DFT (r2SCAN) run on RaSnCl5F (Cm) finished: enthalpy of formation = -2.07 eV/atom
hybrid DFT (HSE06) run on wurtzite gallium nitride (P6_3mc), lithium-on-gallium substitution paired with interstitial fluorine (remark: Li_Ga–F_i can rearrange into a lower defect; F_i can rearrange into a lower defect) finished: complex binding energy (> 0 is attractive) for Li_Ga^{-} + F_i^{0} → (Li_Ga–F_i)^{-} = 2.14 eV, complex binding energy (> 0 is attractive) for Li_Ga^{-} + F_i^{-} → (Li_Ga–F_i)^{2-} = 0.65 eV, complex binding energy (> 0 is attractive) for Li_Ga^{2-} + F_i^{-} → (Li_Ga–F_i)^{3-} = -0.55 eV
DFT (r2SCAN) run on Sc2NiGe (P2_1/m) finished: D(E_F) = 0.17 per eV per atom
r2SCAN+rVV10 with HSE06 band edges run on silicon diselenide (SiSe2) (P2_1/c), selenium vacancy, on the 4e position, fractional coordinates 0.16, 0.03, 0.2 (remark: further charges may be stable) finished: (2+/0) charge transition level above the VBM = 0.24 eV, (2+/0) charge transition level below the CBM = 2.85 eV
DFT (PBEsol) run on SrCdOTe (P6_3mc), lattice fixed to that of SrZnOTe finished: softest optical mode frequency at q = 0 (negative if unstable) = 45.46 1/cm, mean high-frequency relative permittivity = 6.481, n_avg (long-wavelength limit, mean over directions) = 2.546
r2SCAN+rVV10 with HSE06 band edges run on Ag2GaAlTe4 (I-4), antisite aluminum on the gallium sublattice, growth conditions giving the lowest defect formation energy finished: formation energy E_f of the defect with charge 0 for a Fermi level at the top of the valence band = 0.00 eV
MACE-MPA-0 (machine-learned potential) run on Ba2SnPb3O6 (P1) finished: VRH shear modulus G = 14.64 GPa, isotropic Young's modulus in the Voigt–Reuss–Hill (VRH) scheme = 37.60 GPa, highest Γ-point phonon frequency of the simulation cell = 488.6 1/cm, formation energy referenced to the C2/c phases of BaSn2O3 and BaPb2O3 = -7.705 meV/atom, ν_H = 0.285, v_L (polycrystal) = 2.693 km s⁻¹
DFT (LDA) run on LiBr (F-43m) finished: computed maximum bandgap in the neighbourhood of the Fermi energy = 4.638 eV, computed energy of the lowest unoccupied state relative to the highest occupied state = 4.638 eV [lab value: LiBr (rock salt, Fm-3m): band gap 7.6 eV (mostly low-temperature values)]